DFT results

1. Au$_{2}$AgCa$_{2}$ in Immm, #71: r²SCAN energy above the ground-state hull 22 meV atom⁻¹, cohesion energy 3.44 eV/atom, total DOS at the Fermi energy 0.41 per eV per atom, unrenormalized Sommerfeld coefficient γ$_{0}$ 4.85 mJ/(mol K²), mass per unit volume 8.23 g cm⁻³, formation energy per atom including spin-orbit coupling -0.671 eV/atom
2. CdRhHo$_{4}$ in F$\bar{4}$3m, #216: r²SCAN energy above the ground-state hull 0.0 meV atom⁻¹, total DOS at the Fermi energy 0.80 per eV per atom, unrenormalized Sommerfeld coefficient γ$_{0}$ 11.34 mJ/(mol K²), mass per unit volume 9.55 g cm⁻³
3. CoCr$_{5}$V$_{6}$ in Immm, #71: r²SCAN energy above the ground-state hull 30 meV atom⁻¹, cohesion energy 4.21 eV/atom, total DOS at the Fermi energy 0.61 per eV per atom, unrenormalized Sommerfeld coefficient γ$_{0}$ 17.4 mJ/(mol K²), mass per unit volume 6.93 g cm⁻³
4. AuTlS$_{2}$ in P4/mbm, #127: r2SCAN+rVV10 energy above the ground-state hull 10 meV atom⁻¹, cohesion energy 3.31 eV/atom, total DOS at the Fermi energy 0.04 per eV per atom, unrenormalized Sommerfeld coefficient γ$_{0}$ 0.32 mJ/(mol K²), mass per unit volume 7.98 g cm⁻³, formation energy per atom including spin-orbit coupling -0.205 eV/atom
5. Cu$_{4}$MgP$_{3}$ in P4/mmm, #123: r²SCAN energy above the ground-state hull 77 meV atom⁻¹, cohesion energy 3.63 eV/atom, total DOS at the Fermi energy 0.20 per eV per atom, unrenormalized Sommerfeld coefficient γ$_{0}$ 3.84 mJ/(mol K²), mass per unit volume 5.47 g cm⁻³
6. Cu$_{4}$Pt$_{4}$Ni$_{5}$ in I4/m, #87: r²SCAN energy above the ground-state hull 35 meV atom⁻¹, cohesion energy 4.83 eV/atom, total DOS at the Fermi energy 0.88 per eV per atom, unrenormalized Sommerfeld coefficient γ$_{0}$ 27.0 mJ/(mol K²), mass per unit volume 13.64 g cm⁻³, formation energy per atom including spin-orbit coupling -0.088 eV/atom
7. VTaB$_{3}$ in Cmcm, #63: r²SCAN energy above the ground-state hull 19 meV atom⁻¹, cohesion energy 7.05 eV/atom, total DOS at the Fermi energy 0.35 per eV per atom, unrenormalized Sommerfeld coefficient γ$_{0}$ 4.15 mJ/(mol K²), mass per unit volume 9.64 g cm⁻³, formation energy per atom including spin-orbit coupling -0.806 eV/atom
8. RhCa$_{3}$Ba in P6$_{3}$/mmc, #194: r²SCAN energy above the ground-state hull 9 meV atom⁻¹, cohesion energy 2.98 eV/atom, total DOS at the Fermi energy 0.59 per eV per atom, unrenormalized Sommerfeld coefficient γ$_{0}$ 6.95 mJ/(mol K²), mass per unit volume 3.13 g cm⁻³
9. PuCoCsSe$_{3}$ in Cmcm, #63: r2SCAN+rVV10 energy above the ground-state hull 0.0 meV atom⁻¹, cohesion energy 4.27 eV/atom, total DOS at the Fermi energy 0.13 per eV per atom, unrenormalized Sommerfeld coefficient γ$_{0}$ 1.86 mJ/(mol K²), mass per unit volume 6.27 g cm⁻³, formation energy per atom including spin-orbit coupling -1.334 eV/atom
10. Pd12Au6Al in R-3: r²SCAN energy above the ground-state hull 13 meV atom⁻¹, cohesion energy 4.06 eV/atom, total DOS at the Fermi energy 0.74 per eV per atom, unrenormalized Sommerfeld coefficient γ$_{0}$ 33.2 mJ/(mol K²), mass per unit volume 13.9 g cm⁻³, formation energy per atom including spin-orbit coupling -0.211 eV/atom
11. GaIr$_{4}$Sc$_{3}$ in R$\bar{3}$m, #166: r²SCAN energy above the ground-state hull 15 meV atom⁻¹, cohesion energy 6.41 eV/atom, total DOS at the Fermi energy 0.02 per eV per atom, unrenormalized Sommerfeld coefficient γ$_{0}$ 0.40 mJ/(mol K²), mass per unit volume 12.81 g cm⁻³, formation energy per atom including spin-orbit coupling -0.959 eV/atom
12. CoFeYSi$_{2}$ in I$\bar{4}$m2, #119: r²SCAN energy above the ground-state hull 19 meV atom⁻¹, cohesion energy 5.22 eV/atom, total DOS at the Fermi energy 0.42 per eV per atom, unrenormalized Sommerfeld coefficient γ$_{0}$ 4.95 mJ/(mol K²), mass per unit volume 5.88 g cm⁻³
13. AlHf$_{4}$C$_{2}$N in P6$_{3}$/mmc, #194: r²SCAN energy above the ground-state hull 25 meV atom⁻¹, cohesion energy 7.30 eV/atom, total DOS at the Fermi energy 0.37 per eV per atom, unrenormalized Sommerfeld coefficient γ$_{0}$ 6.96 mJ/(mol K²), mass per unit volume 11.36 g cm⁻³, formation energy per atom including spin-orbit coupling -1.164 eV/atom
14. Y3Rh4As4 in Immm: r²SCAN energy above the ground-state hull 47 meV atom⁻¹, cohesion energy 5.29 eV/atom, total DOS at the Fermi energy 0.38 per eV per atom, unrenormalized Sommerfeld coefficient γ$_{0}$ 9.8 mJ/(mol K²), mass per unit volume 8.26 g cm⁻³
15. Ru$_{4}$VNb$_{3}$ in P4/mmm, #123: r²SCAN energy above the ground-state hull 58 meV atom⁻¹, cohesion energy 6.40 eV/atom, total DOS at the Fermi energy 0.87 per eV per atom, unrenormalized Sommerfeld coefficient γ$_{0}$ 16.32 mJ/(mol K²), mass per unit volume 10.01 g cm⁻³
16. SnV$_{6}$Ge in Pm$\bar{3}$, #200: r²SCAN energy above the ground-state hull 40 meV atom⁻¹, cohesion energy 4.62 eV/atom, total DOS at the Fermi energy 1.30 per eV per atom, unrenormalized Sommerfeld coefficient γ$_{0}$ 24.56 mJ/(mol K²), mass per unit volume 7.26 g cm⁻³, formation energy per atom including spin-orbit coupling -0.226 eV/atom
17. ScNiBaS$_{3}$ in Cmcm, #63: r²SCAN energy above the ground-state hull 25 meV atom⁻¹, cohesion energy 5.10 eV/atom, total DOS at the Fermi energy 0.22 per eV per atom, unrenormalized Sommerfeld coefficient γ$_{0}$ 3.18 mJ/(mol K²), mass per unit volume 4.42 g cm⁻³
18. Sn$_{2}$GaY in I4/mmm, #139: r²SCAN energy above the ground-state hull 81 meV atom⁻¹, cohesion energy 3.82 eV/atom, total DOS at the Fermi energy 0.30 per eV per atom, unrenormalized Sommerfeld coefficient γ$_{0}$ 2.88 mJ/(mol K²), mass per unit volume 6.96 g cm⁻³, formation energy per atom including spin-orbit coupling -0.449 eV/atom
19. VB$_{3}$ in Amm2, #38: r²SCAN energy above the ground-state hull 76 meV atom⁻¹, cohesion energy 6.32 eV/atom, total DOS at the Fermi energy 0.30 per eV per atom, unrenormalized Sommerfeld coefficient γ$_{0}$ 2.84 mJ/(mol K²), mass per unit volume 4.63 g cm⁻³
20. Ga$_{2}$ScCa in Amm2, #38: r²SCAN energy above the ground-state hull 70 meV atom⁻¹, cohesion energy 3.49 eV/atom, total DOS at the Fermi energy 0.43 per eV per atom, unrenormalized Sommerfeld coefficient γ$_{0}$ 4.04 mJ/(mol K²), mass per unit volume 4.09 g cm⁻³
21. Pt$_{5}$ZrAs in P4/mmm, #123: r²SCAN energy above the ground-state hull 29 meV atom⁻¹, cohesion energy 6.04 eV/atom, total DOS at the Fermi energy 0.36 per eV per atom, unrenormalized Sommerfeld coefficient γ$_{0}$ 5.95 mJ/(mol K²), mass per unit volume 16.28 g cm⁻³, formation energy per atom including spin-orbit coupling -0.711 eV/atom
22. NiIrAs in P4/nmm: r²SCAN energy above the ground-state hull 189 meV atom⁻¹, cohesion energy 4.98 eV/atom, total DOS at the Fermi energy 0.11 per eV per atom, unrenormalized Sommerfeld coefficient γ$_{0}$ 0.81 mJ/(mol K²), mass per unit volume 13.59 g cm⁻³, formation energy per atom including spin-orbit coupling -0.074 eV/atom
23. Ga$_{2}$Cu$_{2}$Sr in P4/nmm, #129: r²SCAN energy above the ground-state hull 51 meV atom⁻¹, cohesion energy 3.36 eV/atom, total DOS at the Fermi energy 0.47 per eV per atom, unrenormalized Sommerfeld coefficient γ$_{0}$ 5.50 mJ/(mol K²), mass per unit volume 6.27 g cm⁻³
24. SnPdU in P6$_{3}$/mmc, #194: r²SCAN energy above the ground-state hull 0.0 meV atom⁻¹, cohesion energy 4.83 eV/atom, total DOS at the Fermi energy 0.46 per eV per atom, unrenormalized Sommerfeld coefficient γ$_{0}$ 3.24 mJ/(mol K²), mass per unit volume 12.26 g cm⁻³, formation energy per atom including spin-orbit coupling -0.537 eV/atom; vs experiment: Sommerfeld coefficient 4.29 mJ/(mol K²) (CaIn2 type, low-temperature C/T, lowest T or extrapolated to 0 K)